## Mg2NiSi (space group P63/mmc)
MACE-MPA-0 (machine-learned potential) results
unit-cell volume (8 atoms): 125.5 Å³
volume per atom: 15.68 Å³

## SnAl3 (space group I4/mmm)
PBEsol results
volume of the conventional unit cell: 152.0 Å³
number of atoms in the cell: 8